vdW-DF3-opt2 predicts that Br3Cu in R-3m, no. 166 has a cell volume V (hexagonal axes, 12 atoms) of 309.9 Å³.
r2SCAN gives ordered OsSbTe0.75S0.25 in P1, no. 1 a unit-cell volume of 259.2 Å³, a number of atoms in the cell of 12 and a volume per atom of 21.60 Å³.
r2SCAN gives GdRhTe in Pnma a unit cell volume (Z = 4) of 262.8 Å³.
rev-vdW-DF2 gives NbSe2Te2W in P3m1, no. 156 a unit cell volume (Z = 1) of 142.2 Å³.
r2SCAN+rVV10 gives KY2AuTe4 in Cmcm a cell volume of 1010 Å³, a number of atoms in the cell of 32 and a volume per atom of 31.57 Å³.
SevenNet-l3i5 (machine-learned potential) predicts that Ca2Ga3SiY6 in I4mm, no. 107 (remark: doubtful: it relaxed to a cell whose proportions differ from the given one's by over 8%) has a volume of the unit cell of 647.5 Å³ and a number of formula units Z of 2.
r2SCAN gives Ba2HSb in P4/nmm, no. 129 a unit cell volume (8 atoms) of 258.0 Å³.
PET-OMAD-S+D3(BJ) (machine-learned potential) predicts that InLaSe3 in R3m, no. 160 has a unit cell volume (hexagonal axes, Z = 3) of 431.1 Å³.
r2SCAN+U+rVV10 gives Cl8CsFe2Mg in P-1, no. 2 a volume of the unit cell (Z = 2) of 660.0 Å³.
r2SCANh predicts that Lu2Se3 in R-3c, no. 167 has a volume of the conventional unit cell (hexagonal axes) of 812.4 Å³ and a number of formula units Z of 6.
PBEsol predicts that MgTiAu2Si2 in P-6m2 has a cell volume of 98.70 Å³ and a number of atoms in the cell of 6.
r2SCAN gives ErMn2Si2 in I4/mmm, no. 139 a volume of the unit cell (Z = 2) of 154.9 Å³ and a volume per atom of 15.49 Å³.